First-principles data

compound, symmetry, functional, "unit cell volume (hexagonal axes, Z = 3) [Å³]"
ZnAlSbTe, R3m, r2SCAN+rVV10, 344.3